crystal, symmetry, theory, result
CsMgRuCl6, P312, HSE, size of the largest magnetic moment inside any ruthenium atomic sphere 0.76 Bohr magnetons
Bi2FeSbO8, Cmmm, r²SCAN, formation energy per atom -1.25 eV atom⁻¹